Simulation summary

NaRbTe [Pnma]
functional: r²SCAN+rVV10
total magnetic moment per formula unit: 0.00 μB

NbMgN2 [P63/mmc]
functional: r2SCAN
total magnetic moment: 0.00 μB per formula unit